DFT-PBE gives the lithium hydride LiH (Fm-3m) a unit-cell volume (Z = 4) of 63.88 Å³.
DFT-r2SCAN gives intermetallic IrAg (P-6m2) a unit cell volume of 31.14 Å³ and a number of atoms in the cell of 2.
r2SCAN+rVV10 gives the zinc beryllium oxide Zn2BeO3 (Imm2) a cell volume V (12 atoms) of 118.3 Å³.
MACE-MPA-0 (machine-learned potential) predicts that ordered Si0.5Ge0.375Sn0.125 (Cmm2) has a cell volume (16 atoms) of 368.4 Å³.
DFT-HSE06 predicts that the yttrium silicide YSi (P21/m) has a cell volume V (Z = 2) of 86.17 Å³.
DFT-PBEsol predicts that MgZnCdO3 (Cm) has a volume of the unit cell of 316.3 Å³ and a number of atoms in the cell of 24.
MS2 predicts that the lead tin telluride PbSnTe2 (R-3m) has a conventional cell volume (hexagonal axes, Z = 3) of 386.0 Å³ and a volume per atom of 32.17 Å³.
DFT (LDA) gives the barium zinc phosphide BaZn2P2 (P-3m1) a cell volume V of 103.9 Å³ and a number of formula units Z of 1.
DFT-r2SCAN predicts that beta-Mn2V2O7 (C2/m) has a unit cell volume of 272.6 Å³, a number of atoms in the cell of 22 and a volume per atom of 12.39 Å³.
r2SCAN+rVV10 predicts that the manganese beryllium germanide MnBeGe (P63/mmc) has a volume of the conventional unit cell (6 atoms) of 76.14 Å³.
PET-OMat-S (machine-learned potential) predicts that Ga3In4As3Sb4 (Cm) has a unit cell volume of 858.4 Å³ and a number of atoms in the cell of 28.
r2SCAN+rVV10 predicts that SrPbSTe (R3m) has a conventional cell volume (hexagonal axes, Z = 3) of 373.7 Å³.
r2SCAN0 gives the magnesium zirconium fluoride MgZrF6 (P312) a unit cell volume (Z = 1) of 104.4 Å³.
SevenNet-0 (machine-learned potential) gives GaAl5PAs2Sb3 (Cm) a conventional cell volume (24 atoms) of 624.3 Å³.
r2SCAN+rVV10 predicts that CdZnCl4 (C2/m) has a cell volume of 274.0 Å³ and a number of atoms in the cell of 12.
PET-OMat-S (machine-learned potential) predicts that intermetallic ReGa2 (P63/mmc) has a unit cell volume (Z = 2) of 99.16 Å³.
optB88-vdW gives the tantalum oxide Ta2O5 (Pmm2) a unit cell volume (14 atoms) of 176.5 Å³.
revPBE+D3(BJ) gives hexagonal LaCl3 (P63/m) a cell volume V of 208.0 Å³ and a number of formula units Z of 2.
r2SCAN+rVV10 gives RaLa24As23 (I422) a unit-cell volume of 2560 Å³ and a number of formula units Z of 2.
DFT-r2SCAN predicts that ordered LiIn0.5Ga0.5O2 (I-4) has a conventional cell volume of 188.1 Å³, a number of atoms in the cell of 16 and a volume per atom of 11.76 Å³.
optB86b-vdW predicts that zinc-blende BeSe (F-43m) has a unit cell volume (Z = 4) of 137.8 Å³ and a volume per atom of 17.23 Å³.
PET-MAD-S 1.6 (machine-learned potential) gives InB4As5 (Imm2) a unit-cell volume of 318.9 Å³ and a number of atoms in the cell of 20.
r2SCAN+U predicts that the nickel palladium fluoride Ni2PdF6 (P42/mnm) has a unit cell volume (Z = 2) of 217.4 Å³.
AM05 predicts that rock-salt TiC (Fm-3m) has a cell volume V of 78.91 Å³ and a number of formula units Z of 4.
SCAN gives RbAgTe (P63/mmc) a unit cell volume (6 atoms) of 203.8 Å³ and a volume per atom of 33.96 Å³.
r2SCAN+U predicts that UCoSrBaO6 (P42/n) has a volume of the unit cell (Z = 4) of 573.6 Å³.
DFT-r2SCAN predicts that intermetallic V2Ni2In (P4/mbm) has a unit cell volume (10 atoms) of 138.7 Å³ and a volume per atom of 13.87 Å³.
DFT-PBE gives Hf3ZrCN3 (I4mm) a volume of the unit cell of 193.0 Å³ and a number of atoms in the cell of 16.
vdW-DF3-opt2 predicts that intermetallic BaSr4Y4 (I4/mmm) has a unit-cell volume of 721.1 Å³ and a number of formula units Z of 2.
DFT-PBEsol predicts that In2B3N2Sb3 (Imm2) has a unit cell volume of 345.9 Å³ and a number of formula units Z of 2.
vdW-DF3-opt2 gives the calcium lanthanum selenide CaLa2Se3 (P-3m1) a volume of the unit cell of 163.1 Å³ and a number of formula units Z of 1.
DFT (LDA) gives Cd2SnSiBi4 (I-4) a volume of the unit cell (16 atoms) of 543.1 Å³.